Sc4NbV3Si4 in I-42m by DFT-PBEsol (remark: doubtful: the cell and its end members may not have kept one structure) => mixing energy relative to ScNbSi and ScVSi in the P4/nmm structure 7.483 meV per atom